First-principles data

Compound & Symmetry & Case & Functional & Remark & Result \\
\hline
amorphous Hf92Si8 oxide & - & - & r2SCAN meta-GGA & a learned potential made the glass & DC dielectric constant 18.1 \\
Ca2ZnSbAs & P21/m & - & r2SCAN+rVV10 shifted to the HSE06 gap & - & refractive index n (λ → ∞) 3.10; high-frequency dielectric constant 9.63; refractive index at a wavelength of 589 nm 4.22; birefringence in the long-wavelength limit 0.406; Δn at 589 nm 0.745; threshold energy for direct absorption of 1 per micrometer 1.85 eV \\
Rh$_5$Sc$_3$ & Cmmm & - & r2SCAN meta-GGA & - & real part of the dielectric function at 633 nm -1.7; dielectric loss factor ε″ at 633 nm wavelength 20 \\
Tc$_2$SrF$_{11}$ & I4/mcm & - & r2SCAN meta-GGA & - & minimum Tc–F interatomic distance 1.82 Å; minimum Sr–F interatomic distance 2.53 Å \\
copper(II) molybdate (CuMoO$_4$) & Cmcm & ε_[100] = +1.6%, uniaxial & r2SCAN meta-GGA & - & largest local spin magnetic moment μ$_{spin}$ 0.689 μ_B; strain energy E$_s$ 1.743 meV atom⁻¹; stress along the uniaxial loading direction (positive for tension) 2.830 GPa \\
ZrPdCa$_2$O$_6$ & P4/mmm & - & r2SCAN meta-GGA & - & max. atomic moment 0.26 μ_B; J$_s$ 0.10 T; magnitude of the spin polarisation of the Fermi-level density of states 67 %; energy gain of the FM state over the most stable alternative spin configuration 7 meV per magnetic atom \\
Cd5S4Se & R3m & at 8 GPa & r2SCAN meta-GGA & - & lowest Γ-point phonon frequency excluding acoustic modes (imaginary reported as negative) 10.47 cm-1 \\
Al$_4$BaO$_7$ & Pnma & - & r2SCAN meta-GGA & - & formation energy -3.29 eV per atom \\
Ru$_3$O$_4$ & Pmn2$_1$ & - & r2SCAN meta-GGA & - & formation energy -0.93 eV per atom \\
Ni6ZnIn & P4/mmm & - & r2SCAN meta-GGA & - & 3d-projected local density of states at the Fermi level per eV per nickel atom 0.66; 3d-projected local density of states at the Fermi level per eV per zinc atom 0.023; 5s-projected local density of states at the Fermi level per eV per indium atom 0.18; 5p-projected local density of states at the Fermi level per eV per indium atom 0.16 \\
Fe$_2$Ba$_3$O$_6$ & I4/mmm & - & r2SCAN+U & - & bulk modulus divided by modulus of rigidity 2.14; longitudinal speed of sound 5.34 km/s; shear sound velocity 2.86 km/s; Debye velocity 3.20 km/s; Debye temperature θ$_D$ 381 K; lower limit of lattice thermal conductivity 0.98 W m⁻¹ K⁻¹ \\
sulvanite-type copper tantalum telluride & - & vacant tantalum site, in the growth limit that most favours this defect & r2SCAN+rVV10 with HSE06 band edges & - & defect formation energy at the valence band maximum (q = -2) 3.75 eV; defect formation energy at the valence band maximum (q = -3) 5.71 eV; defect formation energy at the valence band maximum (q = -4) 7.92 eV \\
AlPdTe$_4$ & C2/m & - & r2SCAN+rVV10 & - & ρλ along the worst axis 36.4 ×10⁻¹⁶ Ω m² \\
ZrSc$_2$Ba$_3$SO$_8$ & C2/m & - & HSE06 hybrid DFT & - & atomic volume 15.6 Å^3/atom \\
SrLi$_4$P$_2$ & R-3m & - & r2SCAN meta-GGA & - & electron effective mass for density of states calculations 1.3 m0; effective conduction band density of states (300 K) 3.6e+19 per cm³; energy of the next conduction band above the lowest one 1.20 eV; hole mass 0.64 m0; valence-band density-of-states effective mass 1.3 m0; N$_V$ (300 K) 3.9e+19 per cm³ \\
SrIn2Sn & P21/m & - & r2SCAN meta-GGA & - & formation energy -0.41 eV per atom \\
Al$_2$Au$_5$Ca$_2$ & P4/mmm & - & r2SCAN meta-GGA & - & unscreened Drude ħω_p 5.89 eV; minimum Drude plasma frequency over polarization directions 4.71 eV; energy of the lowest plasmon mode 11.40 eV; quasi-static Q$_{LSPR}$ (−ε$_1$/ε$_2$) at 633 nm 0.82; total solar absorptance of an opaque surface 27 %; light transmittance τ$_v$ of a 10 nm layer 29 % \\
D023 hafnium trialuminide & - & - & DFT (PBEsol) & - & elastic shear modulus 87 GPa; Young's modulus (Y) 206 GPa \\
stannite-type ZnCu$_2$SiTe$_4$ & - & ε$_{biax}$ = -3% in the (110) plane & HSE06 hybrid DFT & - & atomic volume 25.9 Å^3/atom \\
MnAgLa$_2$Se$_5$ & Cmcm & - & r2SCAN meta-GGA & - & silver electric field gradient (V$_{zz}$) 4.37 ×10²¹ V/m²; asymmetry parameter of the electric field gradient at Ag 0.09; lanthanum electric field gradient (V$_{zz}$) 4.61 ×10²¹ V/m²; asymmetry parameter of the electric field gradient at La 0.67; La NQCC (absolute value) 23.0 MHz; highest pure quadrupole resonance frequency of lanthanum 4.69 MHz \\
CaIrSn2 & Cmcm & - & r2SCAN meta-GGA & - & atomic volume 22.2 Å^3/atom \\
strontium disulfide (SrS$_2$) & C2/c & - & r2SCAN+rVV10 & - & strontium electric field gradient (V$_{zz}$) -1.35 ×10²¹ V/m²; asymmetry parameter of the electric field gradient at Sr 0.27; Sr NQCC (absolute value) 9.96 MHz; highest pure quadrupole resonance frequency of strontium 1.65 MHz; sulfur electric field gradient (V$_{zz}$) 26.9 ×10²¹ V/m²; asymmetry parameter of the electric field gradient at S 0.08 \\
amorphous AlYSiTaO$_x$ (Al:Y:Si:Ta = 43:27:16:14) & - & - & r2SCAN meta-GGA & a learned potential made the glass & formation energy per atom -3.250 eV per atom \\
Pb$_4$BaTe$_4$S & Immm & - & MS1 & - & m$_e$* 0.18 m0 \\